Simulation summary

* C2H6N4O4PRb [Fdd2], at 300 K: r²SCAN+rVV10 polycrystalline lattice thermal conductivity (100 nm grain size) 0.99 W/(m K), thermal diffusivity of the lattice 0.56 mm²/s, constant-volume heat capacity 1.89 MJ/(m³ K)